Calculated properties

crystal & space group & method & result \\
\hline
Mn$_{5}$B$_{6}$ & Cmmm & r²SCAN & vibrational free energy at 50 K 83 meV/atom; vibrational free energy at 100 K 83 meV/atom; vibrational free energy at 200 K 78 meV/atom; vibrational free energy at 298 K 67 meV/atom; vibrational free energy at 600 K 2 meV/atom; vibrational free energy at 1000 K -139 meV/atom \\
CaZnSe$_{2}$ & R$\bar{3}$m & r²SCAN & lowest optical-branch frequency at the BZ center (negative for an imaginary mode) 61.90 1/cm \\